r2SCAN meta-GGA predicts that hexagonal AlNi in P-6m2 (on the lattice of TiAl) has a near-Fermi-level density of states (DOS, window half-width ≈ 0.2 eV) of 0.701 states/eV per atom, a mean Fermi velocity ⟨vF⟩ of 3.935 10⁵ m/s, a highest spin moment of any atom of 0.000 μ_B, an unscreened plasma energy averaged over polarisation directions of 4.833 eV, an unscreened plasma energy in the basal plane of 4.009 eV and a c-axis Drude plasma frequency of 6.158 eV.